First-principles data

formula	symmetry	method	result
KSbO3-type Bi3Mn3O11	-	r2SCAN meta-GGA	unit cell volume (Z = 4) 752.8 Å³
GaAlP2	P-4m2	GFN1-xTB (tight binding)	unit cell volume 87.67 Å³; number of formula units Z 1; volume per atom 21.92 Å³
Mo2AsP2	Cm, no. 8	PET-OMat-S (machine-learned potential)	unit cell volume 324.0 Å³; number of formula units Z 4
AgGa2AsSe2	I-4m2, no. 119	r²SCAN+rVV10	volume of the conventional unit cell (Z = 2) 286.4 Å³
delta-WN	-	DFT (PBE)	volume of the unit cell (2 atoms) 20.64 Å³
TlHgCl3	Pnma, no. 62	vdW-DF-cx	volume of the conventional unit cell (20 atoms) 540.4 Å³
Sr4Cu3AgZn2	Cm, no. 8	BEEF-vdW	unit cell volume 529.6 Å³; number of formula units Z 2
NaYZn6P5	I4mm, no. 107	SevenNet-0 (machine-learned potential)	unit cell volume 499.7 Å³; number of atoms in the cell 26
Li6PO5I	F-43m, no. 216	r2SCAN meta-GGA	cell volume (Z = 4) 590.5 Å³
LaSbCN2	P21/m, no. 11	DFT (PBEsol)	conventional cell volume (Z = 2) 183.0 Å³
Yb3AuIn3Ge2	P-62m	r2SCAN meta-GGA	unit cell volume 205.3 Å³; number of atoms in the cell 9; volume per atom 22.81 Å³
SrCaTiPtO6	I-4, no. 82	DFT (PBEsol)	unit cell volume 232.1 Å³; number of formula units Z 2
HfTiN2	P4/mmm	r2SCAN meta-GGA	volume of the unit cell (4 atoms) 42.68 Å³
V4N2AsSb	P-6m2, no. 187	DFT (PBEsol)	conventional cell volume 97.16 Å³; number of atoms in the cell 8
Ni3Cu2Al	P-3m1, no. 164	r2SCAN meta-GGA	unit cell volume 133.5 Å³; number of atoms in the cell 12
AgCuPtSn	F-43m, no. 216	PET-OMat-S (machine-learned potential)	unit cell volume 268.7 Å³; number of formula units Z 4; volume per atom 16.79 Å³